Simulation summary

We ran GGA-PBEsol on BaLaGa2O6 (Fm-3m, cubic) and found that its Poisson's ratio from the Hill-averaged bulk and shear moduli is 0.345, its polycrystalline longitudinal sound velocity is 5.837 km/s, its transverse wave speed cT in a polycrystalline solid is 2.840 km/s and its θD from elastic constants is 414.4 K.
We ran GGA-PBEsol on VWAgPt (Pmmm) and found that its Poisson's ratio from the Hill-averaged bulk and shear moduli is 0.327, its polycrystalline longitudinal sound velocity is 4.957 km/s, its transverse wave speed cT in a polycrystalline solid is 2.512 km/s and its θD from elastic constants is 341.5 K.